Computed values

1. single-layer WSe2/Os(0001) interface: r2SCAN+rVV10 with HSE06 band edges (remark: this method failed a lab check: a barrier's change between two contacts, against spectra) electron barrier 0.863 eV, hole barrier 0.886 eV
2. P4/mmm NbRu(101) on I4/mmm Sr2TiO4(001): r2SCAN+rVV10 with HSE06 band edges (remark: this method failed a lab check: a barrier's change between two metals on one substrate) electron barrier -0.0190 eV, hole barrier 3.55 eV
3. cubic Fe(100)/cubic RuSi(100) Schottky contact, coincidence cell 2: r2SCAN+rVV10 with HSE06 band edges (remark: this method failed a lab check: a barrier's change between two metals on one substrate) electron barrier 0.450 eV, hole barrier 0.247 eV
4. V/InAlAs2(001) interface: r2SCAN with HSE06 band edges (remark: this method failed a lab check: a barrier's change between two contacts on one III–V crystal; this method failed a lab check: a barrier's change between two nitrides or other such compounds on Si or Ge) electron barrier 0.64 eV, hole barrier 0.72 eV
5. P-6m2 NbN(10-10) on Fm-3m Li2S(111): r2SCAN+rVV10 with HSE06 band edges (remark: this method failed a lab check: a barrier's change between two metals on one substrate) electron barrier 3.84 eV, hole barrier 0.486 eV
6. W on BeTe(001): r2SCAN with HSE06 band edges (remark: this method failed a lab check: a barrier's change between two contacts on one III–V crystal; this method failed a lab check: a barrier's change between two nitrides or other such compounds on Si or Ge) electron barrier 2.29 eV, hole barrier 0.12 eV
7. Au(111) on CaWO4(001): r2SCAN+rVV10 with HSE06 band edges electron barrier 1.84 eV
8. hexagonal Ti2AlC(0001)/cubic AgSbF6(110) Schottky contact: r2SCAN+rVV10 with HSE06 band edges (remark: this method failed a lab check: a barrier's change between two metals on one substrate) electron barrier 0.08 eV, hole barrier 3.25 eV
9. hexagonal VP(10-10)/kesterite-type Cu2ZnGeTe4(001) Schottky contact: r2SCAN+rVV10 with HSE06 band edges (remark: this method failed a lab check: a barrier's change between two metals on one substrate) electron barrier 0.14 eV, hole barrier 0.25 eV
10. Lu on AlAs(110): r2SCAN with HSE06 band edges (remark: this method failed a lab check: a barrier's change between two contacts on one III–V crystal; this method failed a lab check: a barrier's change between two nitrides or other such compounds on Si or Ge) electron barrier 0.549 eV, hole barrier 1.44 eV
11. HfIr3/β-Ga2O3(100) interface: r2SCAN with HSE06 band edges (remark: this method failed its lab check) electron barrier 1.03 eV, hole barrier 3.15 eV
12. B2 TmTl(111)/trigonal Pr2O2Se(0001) Schottky contact: r2SCAN+rVV10 with HSE06 band edges (remark: this method failed a lab check: a barrier's change between two metals on one substrate; 4f levels left out) electron barrier 0.72 eV, hole barrier 2.28 eV
13. Cu(001) on WO3(001) (monoclinic tungsten trioxide structure): r2SCAN+rVV10 with HSE06 band edges electron barrier 0.274 eV
14. face-centered cubic Ag(111)/β-BaO2H2(001) Schottky contact: r2SCAN+rVV10 with HSE06 band edges (remark: this method failed a lab check: a barrier's change between two metals on one substrate) electron barrier 3.11 eV, hole barrier 3.37 eV
15. monolayer MoSi2N4 on TaN(110): r2SCAN+rVV10 with HSE06 band edges (remark: this method failed a lab check: a barrier's change between two contacts, against spectra) electron barrier -0.015 eV, hole barrier 2.392 eV
16. K/4H-SiC(0001) interface: r2SCAN with HSE06 band edges (remark: this method failed its lab check) electron barrier 0.77 eV, hole barrier 2.37 eV
17. LaZn4/GaSb(100) interface: r2SCAN with HSE06 band edges (remark: this method failed its lab check) electron barrier 0.12 eV, hole barrier 0.42 eV
18. HfNi2Ga/diamond(100) interface: r2SCAN with HSE06 band edges (remark: this method failed its lab check) electron barrier 4.20 eV, hole barrier 1.09 eV
19. TaN(11-20) (P-62m)/cubic ScNiBi(100) Schottky contact: r2SCAN+rVV10 with HSE06 band edges (remark: this method failed a lab check: a barrier's change between two metals on one substrate) electron barrier 0.37 eV
20. rhombohedral PdCoO2(01-12)/orthorhombic Sr2Ta2O7(010) Schottky contact: r2SCAN+rVV10 with HSE06 band edges (remark: this method failed a lab check: a barrier's change between two metals on one substrate) electron barrier 0.05 eV, hole barrier 4.31 eV
21. V3Pt/c-BN(110) interface: r2SCAN with HSE06 band edges (remark: this method failed its lab check) electron barrier 2.93 eV, hole barrier 2.85 eV
22. fluorite-type DyH2(111)/trigonal SrZn2P2(0001) Schottky contact: r2SCAN+rVV10 with HSE06 band edges (remark: this method failed a lab check: a barrier's change between two metals on one substrate; 4f levels left out) electron barrier 0.23 eV, hole barrier 1.22 eV
23. tetragonal TaMoN(001)/tetragonal TlInSe2(211) Schottky contact: r2SCAN+rVV10 with HSE06 band edges (remark: this method failed a lab check: a barrier's change between two metals on one substrate) electron barrier -0.174 eV, hole barrier 1.12 eV
24. CsCl-type HoRh(110)/SiO2(001) (I-42d) Schottky contact: r2SCAN+rVV10 with HSE06 band edges (remark: this method failed a lab check: a barrier's change between two metals on one substrate; 4f levels left out) electron barrier 3.19 eV, hole barrier 4.64 eV